PET-OMAD-S (machine-learned potential) gives TaK$_{2}$AsO$_{6}$ (space group No. 225) a unit cell volume of 461.0 Å³, a number of atoms in the cell of 40 and a volume per atom of 11.53 Å³. PET-OMat-S (machine-learned potential) gives InNiCuMg (space group No. 216) a unit cell volume of 245.0 Å³ and a number of atoms in the cell of 16. r2SCAN+D3(BJ)-ATM predicts that AgLaSr$_{2}$F$_{8}$ (space group No. 139) has a unit cell volume (24 atoms) of 383.2 Å³ and a volume per atom of 15.97 Å³. PBEsol gives SnZrSr$_{2}$O$_{6}$ (space group No. 225) a unit cell volume of 550.0 Å³ and a number of atoms in the cell of 40. MACE-MPA-0 (machine-learned potential) gives alpha-PbO2-type GeO$_{2}$ a unit cell volume of 114.7 Å³ and a number of formula units Z of 4. r2SCAN+rVV10 gives Sb$_{2}$Te$_{3}$ (space group No. 164) a unit cell volume (Z = 1) of 167.8 Å³ and a volume per atom of 33.55 Å³. r2SCAN+rVV10 predicts that PbCdGeS4 (space group I-4) has a unit cell volume (Z = 2) of 332.2 Å³ and a volume per atom of 23.73 Å³. r2SCAN gives VInZnO$_{4}$F$_{2}$ (space group No. 33) a unit cell volume (Z = 4) of 452.5 Å³ and a volume per atom of 12.57 Å³. r2SCAN gives Al$_{2}$HgS$_{3}$ (space group No. 164) a unit cell volume (24 atoms) of 535.2 Å³ and a volume per atom of 22.30 Å³. PBEsol predicts that Pt$_{3}$RhCoLa (space group No. 74) (remark: not the ground state) has a unit cell volume (Z = 4) of 411.2 Å³ and a volume per atom of 17.13 Å³. r2SCAN predicts that Al$_{5}$Cr (space group No. 189) has a unit cell volume (6 atoms) of 88.40 Å³. r2SCAN gives Sn$_{8}$AuPt$_{3}$ (space group No. 148) a unit cell volume (hexagonal axes) of 861.1 Å³, a number of formula units Z of 3 and a volume per atom of 23.92 Å³. r2SCAN+rVV10 predicts that InSb$_{2}$S$_{4}$I (space group No. 12) has a unit cell volume (16 atoms) of 407.5 Å³. vdW-DF-cx predicts that MgCN2 (space group R-3m) has a unit cell volume (hexagonal axes, 12 atoms) of 133.2 Å³. MACE-MPA-0 (machine-learned potential) gives MoGeSi (space group Fdd2) a unit cell volume (Z = 8) of 344.9 Å³. r2SCAN predicts that KSr$_{2}$Si$_{3}$O$_{9}$H (space group No. 2) has a unit cell volume of 437.1 Å³ and a number of formula units Z of 2. r2SCAN predicts that IrNaCs$_{2}$Cl$_{6}$ (space group No. 225) has a unit cell volume of 1094 Å³, a number of atoms in the cell of 40 and a volume per atom of 27.34 Å³. WC gives SnSi$_{5}$C$_{6}$ (space group No. 25) a unit cell volume (12 atoms) of 134.1 Å³. r2SCAN gives SnInMgY (space group No. 47) a unit cell volume of 97.00 Å³, a number of formula units Z of 1 and a volume per atom of 24.25 Å³. r2SCAN gives Al5P2As3 (space group I-4m2) a unit cell volume of 437.6 Å³ and a number of atoms in the cell of 20. r2SCAN gives Ac$_{2}$BaO$_{4}$ (space group No. 122) a unit cell volume (28 atoms) of 492.8 Å³. HSE06 predicts that InMgTlI$_{2}$Br$_{4}$ (space group No. 5) has a unit cell volume of 668.4 Å³, a number of atoms in the cell of 18 and a volume per atom of 37.13 Å³. revTPSS predicts that sillenite TiBi$_{12}$O$_{20}$ has a unit cell volume of 1051 Å³ and a number of atoms in the cell of 66. r2SCAN gives BaNaF$_{3}$ (space group No. 221) a unit cell volume of 74.10 Å³ and a number of formula units Z of 1. EAM (force field) predicts that Ag$_{6}$Mg (space group No. 139) has a unit cell volume (14 atoms) of 249.3 Å³ and a volume per atom of 17.81 Å³. r2SCAN+rVV10 gives ScZn2 (space group P6/mmm) a unit cell volume of 50.67 Å³, a number of atoms in the cell of 3 and a volume per atom of 16.89 Å³. r2SCAN+rVV10 predicts that AuBi$_{2}$O$_{2}$I$_{3}$ (space group No. 67) has a unit cell volume (32 atoms) of 836.2 Å³ and a volume per atom of 26.13 Å³. MACE-MPA-0 (machine-learned potential) predicts that La4Mn3RuSi4 (space group Pmm2) has a unit cell volume of 254.3 Å³, a number of formula units Z of 1 and a volume per atom of 21.19 Å³. MACE-MPA-0 (machine-learned potential) gives AgLa (space group No. 221) a unit cell volume (Z = 1) of 56.27 Å³ and a volume per atom of 28.13 Å³. r2SCAN predicts that FeSr$_{2}$N$_{2}$ (space group No. 2) has a unit cell volume of 462.5 Å³ and a number of formula units Z of 5. vdW-DF3-opt1 predicts that SrAu5 (space group F-43m) has a unit cell volume (Z = 4) of 483.6 Å³. r2SCAN0 gives GaRb$_{4}$Br$_{5}$ (space group No. 79) a unit cell volume (20 atoms) of 790.6 Å³ and a volume per atom of 39.53 Å³.